AuIrLa3 (Cmcm, #63) was studied in SevenNet-0 (machine-learned potential), where its cell volume (20 atoms) equals 608.3 Å³ and its volume per atom equals 30.41 Å³.